Calculated properties

HSE06+D3 gives Ruddlesden–Popper Sr3Ti2O7 a volume of the conventional unit cell (Z = 2) of 298.6 Å³ and a volume per atom of 12.44 Å³.
DFT-r2SCAN gives Ba2Cu2STeSe (Cm, no. 8) a volume of the conventional unit cell (Z = 2) of 365.8 Å³.
DFT-PBEsol gives Nb7Mo (I4/mmm, no. 139) a volume of the conventional unit cell (16 atoms) of 274.8 Å³.
HSEsol gives wurtz-stannite Ag2CdGeS4 a volume of the conventional unit cell of 357.1 Å³, a number of atoms in the cell of 16 and a volume per atom of 22.32 Å³.
PET-OMat-S (machine-learned potential) gives CsAuSe3 (C2/c, no. 15) a volume of the conventional unit cell (Z = 4) of 694.8 Å³.
DFT-PBE predicts that Hf2TiCN2 (Imm2, no. 44) has a volume of the conventional unit cell (Z = 2) of 136.6 Å³.
DFT-PBEsol predicts that BaSrVO4 (Cmcm, no. 63) has a volume of the conventional unit cell of 382.6 Å³ and a number of atoms in the cell of 28.
DFT-PBEsol predicts that HfSb (Fm-3m, no. 225) has a volume of the conventional unit cell (Z = 4) of 188.8 Å³.
MS-PBEl gives KAlSe2 (I-42d, no. 122) a volume of the conventional unit cell (16 atoms) of 483.3 Å³.
DFT-r2SCAN predicts that LaOsIrB2 (C2/c, no. 15) has a volume of the conventional unit cell of 307.4 Å³, a number of atoms in the cell of 20 and a volume per atom of 15.37 Å³.
r2SCAN+rVV10 predicts that RaBaSiS4 (Pnma, no. 62) has a volume of the conventional unit cell (28 atoms) of 780.6 Å³ and a volume per atom of 27.88 Å³.
PET-MAD-S 1.6 (machine-learned potential) gives Hg4CdS3Se2 (R3m, no. 160) a volume of the conventional unit cell (hexagonal axes) of 663.0 Å³, a number of formula units Z of 3 and a volume per atom of 22.10 Å³.
DFT-r2SCAN gives Sr2MnRuO6 (P4/mcc, no. 124) a volume of the conventional unit cell (20 atoms) of 233.2 Å³.
DFT-PBEsol predicts that Ga2Al2N3Sb (C2) has a volume of the conventional unit cell (16 atoms) of 226.9 Å³ and a volume per atom of 14.18 Å³.
revPBE predicts that Hg3Zn3SeTe5 (P3m1) has a volume of the conventional unit cell (12 atoms) of 404.6 Å³.
DFT-r2SCAN predicts that NaBaSc(BO3)2 (R-3, no. 148) has a volume of the conventional unit cell (hexagonal axes) of 824.3 Å³ and a number of formula units Z of 6.
DFT-r2SCAN gives CoPtPdSi3 (P4mm, no. 99) a volume of the conventional unit cell of 77.24 Å³, a number of atoms in the cell of 6 and a volume per atom of 12.87 Å³.
rVV10 gives FeTeBr (R3m, no. 160) (remark: not the ground state) a volume of the conventional unit cell (hexagonal axes) of 221.0 Å³ and a number of formula units Z of 3.
DFT-r2SCAN gives TiN (P-6m2, no. 187) a volume of the conventional unit cell of 19.65 Å³, a number of atoms in the cell of 2 and a volume per atom of 9.827 Å³.
AM05 gives 1T-SnSe2 (P-3m1, no. 164) (remark: it relaxed far from the starting structure) a volume of the conventional unit cell of 144.0 Å³ and a number of atoms in the cell of 3.
r2SCAN+U predicts that MnCr2F8 (I-42m, no. 121) has a volume of the conventional unit cell (22 atoms) of 245.5 Å³ and a volume per atom of 11.16 Å³.
DFT-PBEsol predicts that AgLi3 (P63/mmc) has a volume of the conventional unit cell (Z = 2) of 130.8 Å³ and a volume per atom of 16.35 Å³.
DFT-PBE gives GeF2 (P41212) a volume of the conventional unit cell of 226.3 Å³ and a number of formula units Z of 4.
r2SCANh gives La24YGa7O48 (Cm, no. 8) a volume of the conventional unit cell (Z = 2) of 2539 Å³.
MACE-MPA-0 (machine-learned potential) gives Al5P4As (Cm, no. 8) a volume of the conventional unit cell of 423.0 Å³, a number of formula units Z of 2 and a volume per atom of 21.15 Å³.
DFT (LDA) predicts that HfTi2In (Pmmm, no. 47) has a volume of the conventional unit cell of 72.05 Å³ and a number of atoms in the cell of 4.
DFT-r2SCAN predicts that KZn2Po2 (C2/m, no. 12) has a volume of the conventional unit cell of 693.6 Å³ and a number of atoms in the cell of 20.
rev-vdW-DF2 predicts that AlBNP (P3m1, no. 156) has a volume of the conventional unit cell of 52.69 Å³, a number of formula units Z of 1 and a volume per atom of 13.17 Å³.
vdW-DF3-opt2 predicts that KAgO (Cmme, no. 67) has a volume of the conventional unit cell (12 atoms) of 238.3 Å³.
r2SCAN+rVV10 predicts that Ba3LaO4 (C2/m, no. 12) has a volume of the conventional unit cell of 314.9 Å³ and a number of atoms in the cell of 16.
r2SCAN+rVV10 predicts that HfZrSeS5 (Pm, no. 6) has a volume of the conventional unit cell of 170.4 Å³, a number of formula units Z of 1 and a volume per atom of 21.30 Å³.
DFT (LDA) gives InGeGaTe3 (P3m1) a volume of the conventional unit cell (Z = 1) of 157.0 Å³.